When monoclinic C2H6ClN3OS (P21/c) is calculated with r2SCAN+rVV10, the calculated minimum direct band gap is 3.94 eV. When Ho(10-10)/BaHfN2(001) is calculated with r2SCAN+rVV10, the shortest interatomic distance across the interface is 2.23 Å and the interfacial dipole shift is 3.08 eV. When Nb5Ga3 (I4/mcm) is calculated with BEEF-vdW, the a-axis length is 10.373 Å and the lattice parameter c is 5.089 Å. Measurements on it find a = 10.32, c = 5.06 Å (W5Si3 type). We ran r2SCAN+rVV10 on the 121Sb Mössbauer spectrum of Rb4K2BiSb (P-6m2) and found that its isomer shift (IS) at the Sb site relative to InSb is 0.84 mm/s, its Sb quadrupole coupling constant is -0.98 mm/s, its principal EFG component Vzz at the Sb site is 2.25 ×10²¹ V/m² and its (Vxx − Vyy)/Vzz at the Sb site is 0.00. We ran DFT-LDA on Ga3AlSb4 (Amm2) (+2.4% uniaxial strain along [001]) (remark: without LO-TO splitting) and found that its top zone-centre optical mode is 327 cm⁻¹. We ran HSE06 + SOC on mobile holes (h⁺) in trigonal ordered MoSe1.5S0.5 (P3m1) and found that its S (900 K, doping 1e+18 cm⁻³) is 623 μV/K, its S (900 K, doping 1e+19 cm⁻³) is 441 μV/K, its S (900 K, doping 1e+20 cm⁻³) is 252 μV/K and its S (900 K, doping 1e+21 cm⁻³) is 107 μV/K. When monoclinic Cd(BF4)Br (C2/m) is calculated with r2SCAN+rVV10, the calculated minimum direct band gap is 3.86 eV. When monoclinic CoNiSi2 (P21) (+3.6% biaxial strain in (010), no Poisson relaxation) is calculated with r²SCAN, the strain energy Es is 39.79 meV/atom and the direction-averaged in-plane stress σip (positive for tension) is 15.13 GPa. When C8H8OS2 (P21) is calculated with r2SCAN+rVV10, the energy spacing of the two uppermost valence bands is 0.00 eV. We ran HSE06 + SOC on conduction electrons in rhombohedral CaZrO3 (R3c) and found that its S (300 K, doping 1e+18 cm⁻³) is -637 μV/K, its S (300 K, doping 1e+19 cm⁻³) is -440 μV/K, its S (300 K, doping 1e+20 cm⁻³) is -248 μV/K and its S (300 K, doping 1e+21 cm⁻³) is -98 μV/K. When cubic In2Si (Fm-3m) is calculated with GGA-PBEsol, the bulk modulus B0 is 51 GPa. When RhPtSi (F-43m) is calculated with HISS, the density of states within about 0.4 eV of the Fermi energy is 0.245 states/eV per atom. We ran r2SCAN + SOC on triclinic La10Bi8O27 (P1) and found that its magnitude of the valence-band spin splitting is 23 meV, its spin-splitting parameter α of the valence band is 0.35 eV Å, its SOC-induced conduction-band spin splitting is 96 meV and its spin-splitting coefficient α for conduction electrons is 0.90 eV Å. We ran r2SCAN+U on monoclinic Ag2Ni3F8 (C2/m) and found that its F a-axis RMS displacement at 298 K is 0.123 Å, its root mean square displacement (RMSD) of F along the crystallographic b axis at 298 K is 0.116 Å and its 298 K rms displacement ⟨u_c²⟩^(1/2) of fluorine atoms is 0.119 Å. We ran r²SCAN on tetragonal Mg2CdZnS4 (I-42m) (temp. 300 K) and found that its ω at 50% κph accumulation is 40 cm⁻¹ and its ω at 90% κph accumulation is 135 cm⁻¹. We ran GGA-PBEsol on monoclinic MgYCuAsP (Cm) and found that its formation energy per atom is -0.88 eV/atom.